According to HISS, a neutral O vacancy (next to 2 Ga and 2 V) in VGa2O4 in Imma (28-atom cell) has a net spin magnetisation per cell of 0.000 μ_B and a maximum site-projected spin moment of 2.362 μ_B. At the PBEsol level, a neutral chromium vacancy defect in a sheet of Cr2PdTe6 (36-atom cell) (remark: doubtful: the moment doesn't fit the electron count, so bands are partly filled on this k-mesh) shows a net spin magnetisation per cell of 16.65 μ_B and a maximum site-projected spin moment of 2.693 μ_B. According to mTASK, a neutral aluminum vacancy defect in Li2TlAlSe4 in I-4, no. 82 (40-atom cell) has a net spin magnetisation per cell of 1 μ_B and a maximum site-projected spin moment of 0.323 μ_B. According to rVV10, a molybdenum atom occupying a copper lattice site in CuSiO3 (copper metasilicate) in Pmma, no. 51 (1 in 6) (remark: not the ground state; doubtful: the moment doesn't fit the electron count, so bands are partly filled on this k-mesh) has a net spin magnetisation per cell of 6.755 μ_B and a maximum site-projected spin moment of 1.668 μ_B. According to vdW-DF, As substituting for O (site 1 of 4) in Ba2ZnO3 in C2/c (1 in 12) (remark: doubtful) has a net spin magnetisation per cell of 0.500 μ_B and a maximum site-projected spin moment of 0.291 μ_B. According to r2SCAN, Sb substituting for Se (site 1 of 2) in Mg3Se2Te in Cc (1 in 16) has a net spin magnetisation per cell of 1 μ_B and a maximum site-projected spin moment of 0.341 μ_B. At the LDA level, a neutral indium vacancy defect (site 1 of 2) in In2Ga6N7As in P3m1, no. 156 (48-atom cell) (remark: doubtful: the moment doesn't fit the electron count, so bands are partly filled on this k-mesh) shows a net spin magnetisation per cell of 1.825 μ_B and a maximum site-projected spin moment of 0.508 μ_B. According to r2SCAN, Ga substituting for Zn (site 1 of 2) in MgHgZn2Te4 in I-4 (1 in 8) (remark: doubtful) has a net spin magnetisation per cell of 0.250 μ_B and a maximum site-projected spin moment of 0.049 μ_B.